* Ni₂Pd (Pnma, No. 62): r²SCAN states at the Fermi level per eV per atom of its element (Ni 3d) 1.13, states at the Fermi level per eV per atom of its element (Pd 4d) 0.56
* Ta₃Fe₅B₂ (P4/mbm, No. 127): r²SCAN states at the Fermi level per eV per atom of its element (Ta 5d) 0.19, states at the Fermi level per eV per atom of its element (Fe 3d) 0.38, states at the Fermi level per eV per atom of its element (B 2p) 0.082
* La₂Ni₃PdGa₂ (P3m1, No. 156): r²SCAN states at the Fermi level per eV per atom of its element (La 5d) 0.65, states at the Fermi level per eV per atom of its element (La 4f) 0.092, states at the Fermi level per eV per atom of its element (Ni 3d) 0.48, states at the Fermi level per eV per atom of its element (Pd 4d) 0.17, states at the Fermi level per eV per atom of its element (Ga 4s) 0.038, states at the Fermi level per eV per atom of its element (Ga 4p) 0.60
* YScIr₂ (Fm-3m, No. 225): r²SCAN states at the Fermi level per eV per atom of its element (Y 4d) 0.12, states at the Fermi level per eV per atom of its element (Sc 3d) 0.13, states at the Fermi level per eV per atom of its element (Ir 5d) 0.43
* Ti₈Sn₂Sb (C2/m, No. 12): r²SCAN states at the Fermi level per eV per atom of its element (Ti 3d) 0.67, states at the Fermi level per eV per atom of its element (Sn 5s) 0.013, states at the Fermi level per eV per atom of its element (Sn 5p) 0.086, states at the Fermi level per eV per atom of its element (Sb 5s) 0.009, states at the Fermi level per eV per atom of its element (Sb 5p) 0.064
* Y5Co2Pt (I4/mcm): r²SCAN states at the Fermi level per eV per atom of its element (Y 4d) 0.81, states at the Fermi level per eV per atom of its element (Co 3d) 0.55, states at the Fermi level per eV per atom of its element (Pt 5d) 0.093
* Pd8SnBi2 (Immm): r²SCAN states at the Fermi level per eV per atom of its element (Pd 4d) 0.28, states at the Fermi level per eV per atom of its element (Sn 5s) 0.098, states at the Fermi level per eV per atom of its element (Sn 5p) 0.37, states at the Fermi level per eV per atom of its element (Bi 6s) 0.096, states at the Fermi level per eV per atom of its element (Bi 6p) 0.45
* NiPdZnAl (P4mm): r²SCAN states at the Fermi level per eV per atom of its element (Ni 3d) 0.57, states at the Fermi level per eV per atom of its element (Pd 4d) 0.25, states at the Fermi level per eV per atom of its element (Zn 3d) 0.009, states at the Fermi level per eV per atom of its element (Al 3p) 0.30